Simulation summary

Calculations on Ti4Re3Pt (space group Im-3m) with DFT (PBE) yield a unit cell volume (16 atoms) of 243.5 Å³ and a volume per atom of 15.22 Å³.